| Crystal | Space group | Method | Density of states N(E) averaged over approximately EF ± 0.4 eV [states/eV per atom] | Largest normal-mode wavenumber at the simulation cell's Brillouin-zone center [cm^-1] |
|---|---|---|---|---|
| TaPt | P4/mmm | DFT-HSE06 | 0.400 | 207.9 |